Calculated properties

1. Ba9In4H (I4/m): r2SCAN+rVV10 unit cell volume (28 atoms) 1145 Å³, volume per atom 40.90 Å³
2. orthorhombic Ni$_{10}$Au$_{2}$In$_{3}$Bi (Pmmm, No. 47): DFT (PBEsol) unit cell volume (16 atoms) 218.4 Å³, volume per atom 13.65 Å³
3. tetragonal LiOH (P4/nmm, No. 129): r2SCAN+rVV10 unit cell volume (Z = 2) 51.00 Å³
4. orthorhombic LiVSeO$_{4}$ (Pnma, No. 62): PBE+U unit cell volume 333.2 Å³, number of atoms in the cell 28